[r2SCAN] Sr3Ge2B6O16 (P-1): electron Fröhlich coupling constant = 2.89, binding energy of the electron polaron = 181 meV, polaron-renormalized electron effective mass = 1.1 m0, dimensionless Fröhlich hole–phonon coupling constant = 10.3, averaged LO-phonon energy ELO = 60 meV
[r2SCAN] Ga2Mo3NbC2 (P3m1): ωp = 4.61 eV, vF,rms = 4.39 ×10⁵ m/s, ρλ = 11.1 ×10⁻¹⁶ Ω m², lowest plasma frequency ωp = 2.39 eV, maximum Drude plasma frequency = 5.39 eV, resistivity–mean free path product along the best axis = 8.43 ×10⁻¹⁶ Ω m²
[r2SCAN] RhNi2Ca2Ge2 (Pmma): absorptive part of the interband relative permittivity at 3 eV = 8.5, absorptive part of the interband relative permittivity at 5 eV = 5.0
[r2SCAN+rVV10] NpHBr6 (C2/m): electron band mass = 22.00 m0
[MACE-MPA-0 (machine-learned potential)] ZnHg2MgTe4 (R3m): lowest optical phonon frequency at Γ (imaginary shown as negative) = 21.94 cm^-1
[r2SCAN+rVV10] AuRbCsAs (P21/m): EFG Vzz (Cs) = -7.87 ×10²¹ V/m², quadrupole asymmetry parameter for cesium = 0.63, modulus of the cesium nuclear quadrupole coupling e²Qq/h = 0.652 MHz, frequency of the uppermost Cs NQR line = 0.134 MHz, EFG Vzz (Rb) = -1.79 ×10²¹ V/m², quadrupole asymmetry parameter for rubidium = 0.19
[HSE06] O71.43Ta28.57 glass, Os on the Ta site, mean over sites (remark: this method missed its lab check; a learned potential made the glass): Et − EV, vertical transition -1 → 0 = 2.20 eV, vertical (Franck–Condon) -1 → 0 transition level below the CBM = 2.69 eV, Et − EV, vertical transition -1 → -2 = 4.46 eV, vertical (Franck–Condon) -1 → -2 transition level below the CBM = 0.43 eV, Et − EV, vertical transition -2 → -1 = 2.93 eV, vertical (Franck–Condon) -2 → -1 transition level below the CBM = 1.95 eV
[r2SCAN] ζ-Zn13Mn: ωp = 5.23 eV, vF,rms = 8.18 ×10⁵ m/s, ρλ = 15.6 ×10⁻¹⁶ Ω m², lowest plasma frequency ωp = 4.36 eV, maximum Drude plasma frequency = 6.43 eV, resistivity–mean free path product along the best axis = 10.7 ×10⁻¹⁶ Ω m²
[HSE06] GaVHf, (100)-oriented film, about 9 Å thick (on the ordered crystal's own axes), with Al for the outermost Ga: electron work function = 4.03 eV
[r2SCAN] TiFe4Au (F-43m): EFG Vzz (Ti) = 0.00 ×10²¹ V/m², EFG Vzz (Fe) = -7.64 ×10²¹ V/m², quadrupole asymmetry parameter for iron = 0.00, EFG Vzz (Au) = 0.00 ×10²¹ V/m²
[r2SCAN] BiCoLa3 (I4/mcm), (100) slab, 14.9 Å film: average distance from each atom to its closest neighbor = 2.705 Å, extent of the slab's atomic coordinates along the surface normal = 14.16 Å, minimum interatomic distance = 2.274 Å
[rVV10] Hf3SSe4Te (P3m1), -0.5% uniaxial strain along [11-20]: lowest optical phonon frequency at Γ (imaginary shown as negative) = 17.84 cm^-1
[r2SCAN+rVV10 with HSE06 band edges] SnNa2K3P3 (Cmce), Sn on the Na site, site 8d at 0.24 0 0, in the growth that favours it most: formation energy at the VBM for charge state +3 = -0.91 eV, formation energy at the VBM for charge state +2 = -0.51 eV, formation energy at the VBM for charge state +1 = 0.16 eV, formation energy at the VBM for charge state 0 = 1.78 eV, formation energy at the VBM for charge state -1 = 3.61 eV
[r2SCAN+rVV10] Zn7MgTe8 (F-43m): magnetic moment per atom = 0.00 μB/atom
[r2SCAN] La2Ni3RuGe4 (P-4m2): absorptive part of the interband relative permittivity at 3 eV = 11, absorptive part of the interband relative permittivity at 5 eV = 8.8
[r2SCAN] Pt2Y7S2 (Imm2): elastic stiffness constant C44 = 27.6 GPa, elastic stiffness constant C55 = 44.8 GPa, elastic stiffness constant C66 = 44.1 GPa